Calculated properties

Sn2Ba3P4 (space group P2_1/c, no. 14), Si substitutional on P (Si_P), Wyckoff 4e, x = 0.47, y = 0.07, z = 0.28
functional: r2SCAN+rVV10 with HSE06 band edges
remark: further charges may be stable
unpaired electron number in the q = 0 state: 1
unpaired electron number in the q = -1 state: 0.00

PtCoFeV (space group Pmmm, no. 47)
functional: r2SCAN
incompressibility: 185 GPa

Mo2Ta3Nb4 (space group P-3m1, no. 164), at the lattice parameters of Nb4W3Mo2
functional: MACE-MPA-0 (machine-learned potential)
Voigt–Reuss–Hill shear modulus: 38.20 GPa
VRH-averaged elastic modulus E: 109.3 GPa
C11: 317.4 GPa
C12: 230.4 GPa
C13: 248.4 GPa
C33: 285.2 GPa

Pt8Pd2Cr (space group C2/m, no. 12)
functional: r2SCAN
magnetization M: 0.0 μ_B/atom

RuNaCsCl6 (space group C2, no. 5)
functional: r2SCAN+rVV10
absolute value of the nuclear quadrupole coupling constant of sodium: 1.27 MHz
position of the highest-frequency peak in the sodium NQR spectrum: 0.691 MHz
ruthenium electric field gradient (Vzz): 20.3 ×10²¹ V/m²
EFG asymmetry (Ru): 0.55
absolute value of the nuclear quadrupole coupling constant of ruthenium: 226 MHz
position of the highest-frequency peak in the ruthenium NQR spectrum: 64.4 MHz

BaPdRhO6 (space group P312)
functional: r2SCAN
O 2p orbital occupancy per atom: 4.8
centre of gravity of the occupied O 2p states with respect to the top of the valence band: -2.97 eV

CsTlPbBi2 (space group I-4m2)
functional: r2SCAN+rVV10
color coordinate L*: 74
redness (a*): 2
CIELAB b* (+ yellow, − blue): -3
chroma in the CIE L*a*b* colour space: 4

Ca2Sn3O8 (space group C2/m), electrons
functional: r2SCAN+SOC
max. power factor/τ (T = 300 K): 2.6 ×10¹⁰ W/(m K² s)
max. power factor/τ (T = 600 K): 7.1 ×10¹⁰ W/(m K² s)
max. power factor/τ (T = 900 K): 13 ×10¹⁰ W/(m K² s)